Task: estimate the PBEsol result for GaB3P4 in P-43m.
Answer: GH 112.4 GPa, E_VRH 265.7 GPa, Γ-point frequency of the computational cell's topmost phonon branch 710.4 1/cm, energy relative to the composition-weighted average of BP and GaP in their F-43m forms 208.2 meV atom⁻¹, νH 0.182 and estimated Vickers hardness (empirical correlation) 16.98 GPa

Task: estimate the SevenNet-l3i5 (machine-learned potential) result for HfZr2TiN4 in Pmm2.
Answer: GH 126.9 GPa, E_VRH 325.8 GPa, νH 0.283, polycrystalline longitudinal elastic wave velocity vl 7.076 km s⁻¹, isotropic aggregate VS 3.890 km s⁻¹ and θD^el 571.9 K

Q: What does PBEsol give for sodium yttrium sulfide in R-3m?
A: The GH is 31.82 GPa, the E_VRH is 78.40 GPa, the elastic stiffness constant C11 is 111.2 GPa, the elastic stiffness constant C12 is 29.10 GPa and the elastic stiffness constant C13 is 25.29 GPa.

Task: estimate the PBE+D3(BJ) result for GaBNAs in P-6m2 (-0.5% biaxial strain in the (0001) plane).
Answer: GH 42.05 GPa, E_VRH 106.9 GPa, elastic stiffness constant C11 402.2 GPa, elastic stiffness constant C12 153.3 GPa, elastic stiffness constant C13 3.43 GPa and elastic stiffness constant C33 29.87 GPa